{"formula": "Sn₃CuLa₂", "sg": "Cm", "xc": "r²SCAN", "formation energy relative to the convex hull [meV atom⁻¹]": 94, "cohesive energy per atom [eV atom⁻¹]": 4.22, "total DOS at the Fermi energy [per eV per atom]": 0.59, "bare Sommerfeld coefficient [mJ/(mol K²)]": 8.34, "calculated density [g/cm3]": 7.30, "formation energy per atom including spin-orbit coupling [eV atom⁻¹]": -0.633}
{"formula": "CuMg₂", "sg": "Fddd", "xc": "r²SCAN", "formation energy relative to the convex hull [meV atom⁻¹]": 0.0, "cohesive energy per atom [eV atom⁻¹]": 2.53, "total DOS at the Fermi energy [per eV per atom]": 0.28, "bare Sommerfeld coefficient [mJ/(mol K²)]": 1.98, "calculated density [g/cm3]": 3.50}
{"formula": "Mn₂Na₃O₆", "sg": "C2", "xc": "r²SCAN+U", "formation energy relative to the convex hull [meV atom⁻¹]": 90, "total DOS at the Fermi energy [per eV per atom]": 0.31, "bare Sommerfeld coefficient [mJ/(mol K²)]": 8.1, "calculated density [g/cm3]": 3.71}
{"formula": "Y₆SiAs₂Te₃", "sg": "C2/m", "xc": "r²SCAN+rVV10", "formation energy relative to the convex hull [meV atom⁻¹]": 3, "cohesive energy per atom [eV atom⁻¹]": 5.35, "total DOS at the Fermi energy [per eV per atom]": 0.33, "bare Sommerfeld coefficient [mJ/(mol K²)]": 9.5, "calculated density [g/cm3]": 5.65, "formation energy per atom including spin-orbit coupling [eV atom⁻¹]": -1.633}
{"formula": "TiPt5Si", "sg": "P4/mmm", "xc": "r²SCAN", "formation energy relative to the convex hull [meV atom⁻¹]": 0.0, "cohesive energy per atom [eV atom⁻¹]": 6.29, "total DOS at the Fermi energy [per eV per atom]": 0.20, "bare Sommerfeld coefficient [mJ/(mol K²)]": 3.29, "calculated density [g/cm3]": 16.4, "formation energy per atom including spin-orbit coupling [eV atom⁻¹]": -0.867}
{"formula": "K3Zn2PtO6", "sg": "C2/m", "xc": "r²SCAN", "formation energy relative to the convex hull [meV atom⁻¹]": 46, "cohesive energy per atom [eV atom⁻¹]": 3.67, "total DOS at the Fermi energy [per eV per atom]": 0.43, "bare Sommerfeld coefficient [mJ/(mol K²)]": 12.1, "calculated density [g/cm3]": 5.82, "formation energy per atom including spin-orbit coupling [eV atom⁻¹]": -1.334}
{"formula": "Sn₂RuMg", "sg": "Cmcm", "xc": "r²SCAN", "formation energy relative to the convex hull [meV atom⁻¹]": 16, "cohesive energy per atom [eV atom⁻¹]": 3.82, "total DOS at the Fermi energy [per eV per atom]": 0.24, "bare Sommerfeld coefficient [mJ/(mol K²)]": 2.24, "calculated density [g/cm3]": 7.59, "formation energy per atom including spin-orbit coupling [eV atom⁻¹]": -0.185}
{"formula": "InCo₆Zr₁₂", "sg": "Im3̄", "xc": "r²SCAN", "formation energy relative to the convex hull [meV atom⁻¹]": 105, "cohesive energy per atom [eV atom⁻¹]": 5.37, "total DOS at the Fermi energy [per eV per atom]": 1.09, "bare Sommerfeld coefficient [mJ/(mol K²)]": 49.0, "calculated density [g/cm3]": 7.10}
{"formula": "CoZrLa₂", "sg": "Pnma", "xc": "r²SCAN", "formation energy relative to the convex hull [meV atom⁻¹]": 233, "cohesive energy per atom [eV atom⁻¹]": 4.50, "total DOS at the Fermi energy [per eV per atom]": 1.20, "bare Sommerfeld coefficient [mJ/(mol K²)]": 11.32, "calculated density [g/cm3]": 6.74}
{"formula": "Zn₂Ni₅Mn", "sg": "I4/mmm", "xc": "r²SCAN", "formation energy relative to the convex hull [meV atom⁻¹]": 38, "cohesive energy per atom [eV atom⁻¹]": 3.87, "total DOS at the Fermi energy [per eV per atom]": 0.54, "bare Sommerfeld coefficient [mJ/(mol K²)]": 10.24, "calculated density [g/cm3]": 8.72}
{"formula": "Y3Sc2Ru2", "sg": "C2/m", "xc": "r²SCAN", "formation energy relative to the convex hull [meV atom⁻¹]": 82, "cohesive energy per atom [eV atom⁻¹]": 5.02, "total DOS at the Fermi energy [per eV per atom]": 0.76, "bare Sommerfeld coefficient [mJ/(mol K²)]": 12.53, "calculated density [g/cm3]": 5.54}
{"formula": "Pt₆Ba₂GeAs", "sg": "R3̄m", "xc": "r²SCAN", "formation energy relative to the convex hull [meV atom⁻¹]": 38, "cohesive energy per atom [eV atom⁻¹]": 5.24, "total DOS at the Fermi energy [per eV per atom]": 0.40, "bare Sommerfeld coefficient [mJ/(mol K²)]": 9.5, "calculated density [g/cm3]": 12.17, "formation energy per atom including spin-orbit coupling [eV atom⁻¹]": -0.696}
{"formula": "Au₅Ag₂Mn", "sg": "I4/mmm", "xc": "r²SCAN", "formation energy relative to the convex hull [meV atom⁻¹]": 10, "cohesive energy per atom [eV atom⁻¹]": 3.41, "total DOS at the Fermi energy [per eV per atom]": 0.31, "bare Sommerfeld coefficient [mJ/(mol K²)]": 5.92, "calculated density [g/cm3]": 15.17, "formation energy per atom including spin-orbit coupling [eV atom⁻¹]": -0.154}
{"formula": "Zr2VTe6", "sg": "C2/m", "xc": "r²SCAN+rVV10", "formation energy relative to the convex hull [meV atom⁻¹]": 57, "cohesive energy per atom [eV atom⁻¹]": 4.38, "total DOS at the Fermi energy [per eV per atom]": 0.33, "bare Sommerfeld coefficient [mJ/(mol K²)]": 7.02, "calculated density [g/cm3]": 6.29, "formation energy per atom including spin-orbit coupling [eV atom⁻¹]": -0.829}
{"formula": "SnInHf₄N₂", "sg": "P6̄m2", "xc": "r²SCAN", "formation energy relative to the convex hull [meV atom⁻¹]": 44, "cohesive energy per atom [eV atom⁻¹]": 6.20, "total DOS at the Fermi energy [per eV per atom]": 0.37, "bare Sommerfeld coefficient [mJ/(mol K²)]": 7.04, "calculated density [g/cm3]": 12.15, "formation energy per atom including spin-orbit coupling [eV atom⁻¹]": -1.111}
{"formula": "V7Au", "sg": "I4/mmm", "xc": "r²SCAN", "formation energy relative to the convex hull [meV atom⁻¹]": 21, "cohesive energy per atom [eV atom⁻¹]": 4.57, "total DOS at the Fermi energy [per eV per atom]": 0.68, "bare Sommerfeld coefficient [mJ/(mol K²)]": 12.88, "calculated density [g/cm3]": 8.42, "formation energy per atom including spin-orbit coupling [eV atom⁻¹]": -0.070}
{"formula": "Y2PtSi", "sg": "P21/m", "xc": "r²SCAN", "formation energy relative to the convex hull [meV atom⁻¹]": 0.0, "cohesive energy per atom [eV atom⁻¹]": 5.77, "total DOS at the Fermi energy [per eV per atom]": 0.26, "bare Sommerfeld coefficient [mJ/(mol K²)]": 2.40, "calculated density [g/cm3]": 7.40, "formation energy per atom including spin-orbit coupling [eV atom⁻¹]": -1.117}
{"formula": "Au₄ZrSc₃", "sg": "R3̄m", "xc": "r²SCAN", "formation energy relative to the convex hull [meV atom⁻¹]": 41, "cohesive energy per atom [eV atom⁻¹]": 4.69, "total DOS at the Fermi energy [per eV per atom]": 0.87, "bare Sommerfeld coefficient [mJ/(mol K²)]": 16.32, "calculated density [g/cm3]": 10.77, "formation energy per atom including spin-orbit coupling [eV atom⁻¹]": -0.788}
{"formula": "Ni₁₂Mn₃Mo", "sg": "P4/mmm", "xc": "r²SCAN", "formation energy relative to the convex hull [meV atom⁻¹]": 17, "cohesive energy per atom [eV atom⁻¹]": 4.60, "total DOS at the Fermi energy [per eV per atom]": 0.53, "bare Sommerfeld coefficient [mJ/(mol K²)]": 19.8, "calculated density [g/cm3]": 8.86}
{"formula": "Cr₃Mn₃Se₈", "sg": "R3̄m", "xc": "r²SCAN", "formation energy relative to the convex hull [meV atom⁻¹]": 13, "cohesive energy per atom [eV atom⁻¹]": 3.75, "total DOS at the Fermi energy [per eV per atom]": 0.18, "bare Sommerfeld coefficient [mJ/(mol K²)]": 6.0, "calculated density [g/cm3]": 5.17}
{"formula": "SnMg₂₃Y₆", "sg": "Fm3̄m", "xc": "r²SCAN", "formation energy relative to the convex hull [meV atom⁻¹]": 0.0, "cohesive energy per atom [eV atom⁻¹]": 2.39, "total DOS at the Fermi energy [per eV per atom]": 0.55, "bare Sommerfeld coefficient [mJ/(mol K²)]": 39.0, "calculated density [g/cm3]": 2.72, "formation energy per atom including spin-orbit coupling [eV atom⁻¹]": -0.143}
{"formula": "Pt₄PdLa₇", "sg": "Cm", "xc": "r²SCAN", "formation energy relative to the convex hull [meV atom⁻¹]": 37, "cohesive energy per atom [eV atom⁻¹]": 5.52, "total DOS at the Fermi energy [per eV per atom]": 0.78, "bare Sommerfeld coefficient [mJ/(mol K²)]": 22.1, "calculated density [g/cm3]": 8.66, "formation energy per atom including spin-orbit coupling [eV atom⁻¹]": -0.967}
{"formula": "Sn₂Li₄Na₃", "sg": "P3̄m1", "xc": "r²SCAN", "formation energy relative to the convex hull [meV atom⁻¹]": 18, "cohesive energy per atom [eV atom⁻¹]": 2.10, "total DOS at the Fermi energy [per eV per atom]": 0.27, "bare Sommerfeld coefficient [mJ/(mol K²)]": 5.76, "calculated density [g/cm3]": 2.81, "formation energy per atom including spin-orbit coupling [eV atom⁻¹]": -0.315}
{"formula": "Ga₉Co₃Yb₂", "sg": "Cmcm", "xc": "r²SCAN", "formation energy relative to the convex hull [meV atom⁻¹]": 5, "cohesive energy per atom [eV atom⁻¹]": 3.53, "total DOS at the Fermi energy [per eV per atom]": 0.64, "bare Sommerfeld coefficient [mJ/(mol K²)]": 21.3, "calculated density [g/cm3]": 8.91, "formation energy per atom including spin-orbit coupling [eV atom⁻¹]": -0.410}
{"formula": "ZnRh₇", "sg": "Fm3̄m", "xc": "r²SCAN", "formation energy relative to the convex hull [meV atom⁻¹]": 15, "cohesive energy per atom [eV atom⁻¹]": 5.04, "total DOS at the Fermi energy [per eV per atom]": 1.02, "bare Sommerfeld coefficient [mJ/(mol K²)]": 19.28, "calculated density [g/cm3]": 11.94}
{"formula": "In₃Ti₄Zr", "sg": "P4/mmm", "xc": "r²SCAN", "formation energy relative to the convex hull [meV atom⁻¹]": 58, "cohesive energy per atom [eV atom⁻¹]": 4.17, "total DOS at the Fermi energy [per eV per atom]": 0.72, "bare Sommerfeld coefficient [mJ/(mol K²)]": 13.60, "calculated density [g/cm3]": 6.63}
{"formula": "IrRhB", "sg": "Fdd2", "xc": "r²SCAN", "formation energy relative to the convex hull [meV atom⁻¹]": 39, "cohesive energy per atom [eV atom⁻¹]": 6.50, "total DOS at the Fermi energy [per eV per atom]": 0.89, "bare Sommerfeld coefficient [mJ/(mol K²)]": 6.30, "calculated density [g/cm3]": 14.08, "formation energy per atom including spin-orbit coupling [eV atom⁻¹]": -0.243}
{"formula": "AuYSb", "sg": "P3m1", "xc": "r²SCAN+rVV10", "formation energy relative to the convex hull [meV atom⁻¹]": 101, "cohesive energy per atom [eV atom⁻¹]": 4.55, "total DOS at the Fermi energy [per eV per atom]": 0.44, "bare Sommerfeld coefficient [mJ/(mol K²)]": 3.12, "calculated density [g/cm3]": 9.26, "formation energy per atom including spin-orbit coupling [eV atom⁻¹]": -0.914}
{"formula": "Nb₂Ta₄Hf", "sg": "Ama2", "xc": "r²SCAN", "formation energy relative to the convex hull [meV atom⁻¹]": 86, "cohesive energy per atom [eV atom⁻¹]": 7.21, "total DOS at the Fermi energy [per eV per atom]": 0.64, "bare Sommerfeld coefficient [mJ/(mol K²)]": 10.57, "calculated density [g/cm3]": 13.68, "formation energy per atom including spin-orbit coupling [eV atom⁻¹]": 0.078}
{"formula": "Al₁₈Ti₂Mg₃", "sg": "Fd3̄m", "xc": "r²SCAN", "formation energy relative to the convex hull [meV atom⁻¹]": 0.0, "cohesive energy per atom [eV atom⁻¹]": 3.61, "total DOS at the Fermi energy [per eV per atom]": 0.34, "bare Sommerfeld coefficient [mJ/(mol K²)]": 18.2, "calculated density [g/cm3]": 2.76}
{"formula": "Nb2MoTe4Se2", "sg": "R3m", "xc": "r²SCAN+rVV10", "formation energy relative to the convex hull [meV atom⁻¹]": 85, "cohesive energy per atom [eV atom⁻¹]": 4.43, "total DOS at the Fermi energy [per eV per atom]": 0.31, "bare Sommerfeld coefficient [mJ/(mol K²)]": 6.57, "calculated density [g/cm3]": 6.99, "formation energy per atom including spin-orbit coupling [eV atom⁻¹]": -0.539}
{"formula": "Pd₃HfSc₂", "sg": "Cmmm", "xc": "r²SCAN", "formation energy relative to the convex hull [meV atom⁻¹]": 24, "cohesive energy per atom [eV atom⁻¹]": 5.26, "total DOS at the Fermi energy [per eV per atom]": 0.73, "bare Sommerfeld coefficient [mJ/(mol K²)]": 10.26, "calculated density [g/cm3]": 8.96, "formation energy per atom including spin-orbit coupling [eV atom⁻¹]": -0.809}